{"formula": "SnHg3S4", "sg": "Fmm2", "xc": "PBEsol", "volume of the unit cell (32 atoms) [Å³]": 869.9}
{"formula": "P2O3", "sg": "P-1", "xc": "HSE06+D3", "unit cell volume [Å³]": 813.0, "number of formula units Z": 12}
{"formula": "MgCoC", "sg": "Cmmm", "xc": "r2SCAN", "cell volume V [Å³]": 146.2, "number of formula units Z": 4, "volume per atom [Å³]": 12.18}
{"formula": "YCu3O6", "sg": "I41/a", "xc": "HSEsol", "unit cell volume (80 atoms) [Å³]": 875.2}
{"formula": "YPt2B2C", "sg": "I4/mmm", "xc": "HSE06", "unit cell volume (12 atoms) [Å³]": 152.9}
{"formula": "Zr6MoZn5", "sg": "Cmmm", "xc": "r2SCAN", "unit-cell volume [Å³]": 443.0, "number of atoms in the cell": 24, "volume per atom [Å³]": 18.46}
{"formula": "BP", "sg": "P-6m2", "xc": "r²SCAN+rVV10", "cell volume [Å³]": 65.41, "number of formula units Z": 2}
{"formula": "Fe2MnPd", "sg": "Fm-3m", "xc": "MS-PBEl", "cell volume [Å³]": 210.6, "number of formula units Z": 4}
{"formula": "Ag2ZnGeTe4", "sg": "I-42m", "xc": "r2SCAN", "unit cell volume [Å³]": 489.9, "number of atoms in the cell": 16, "volume per atom [Å³]": 30.62}
{"formula": "AlB2N2P", "sg": "Cm", "xc": "PET-OMat-S (machine-learned potential)", "unit cell volume [Å³]": 315.6, "number of atoms in the cell": 24}
{"formula": "Cu2HgBr2ClI", "sg": "P1", "xc": "r2SCAN", "unit cell volume (7 atoms) [Å³]": 198.9}
{"formula": "Ba2GaVO6", "sg": "Fm-3m", "xc": "PBEsol", "unit-cell volume [Å³]": 484.6, "number of atoms in the cell": 40}
{"formula": "LiAgS", "sg": "Pmn21", "xc": "PBEsol", "unit cell volume [Å³]": 103.0, "number of formula units Z": 2}
{"formula": "CrOF2", "sg": "I41/amd", "xc": "r²SCAN+U", "unit cell volume (Z = 8) [Å³]": 491.8, "volume per atom [Å³]": 15.37}
{"formula": "Mg4CdTe5", "sg": "P63/mmc", "xc": "HSE06+D3", "unit-cell volume (20 atoms) [Å³]": 500.8}
{"formula": "LiAg2Sn", "sg": "P42/mmc", "xc": "PBEsol", "conventional cell volume (Z = 4) [Å³]": 284.4, "volume per atom [Å³]": 17.77}
{"formula": "FrAgNpSe3", "sg": "Cmcm", "xc": "r²SCAN+rVV10", "unit-cell volume (Z = 4) [Å³]": 734.4, "volume per atom [Å³]": 30.60}
{"formula": "CaYGe2", "sg": "Amm2", "xc": "PBEsol", "conventional cell volume [Å³]": 182.1, "number of atoms in the cell": 8}
{"formula": "Zn2SSe", "sg": "R3m", "xc": "PBEsol", "volume of the unit cell (hexagonal axes) [Å³]": 249.5, "number of atoms in the cell": 12}
{"formula": "rocksalt PbSe", "xc": "PBE", "unit cell volume (8 atoms) [Å³]": 240.4}
{"formula": "stibnite (Sb2S3)", "xc": "r²SCAN+rVV10", "unit cell volume (Z = 4) [Å³]": 523.2}
{"formula": "Al2GaP2As", "sg": "P3m1", "xc": "PBEsol", "volume of the unit cell (6 atoms) [Å³]": 127.0}
{"formula": "BiPO4", "sg": "I41/amd", "xc": "r2SCAN", "conventional cell volume [Å³]": 313.9, "number of formula units Z": 4}
{"formula": "BaPdGe3", "sg": "Fmm2", "xc": "BLYP", "cell volume (Z = 4) [Å³]": 483.9}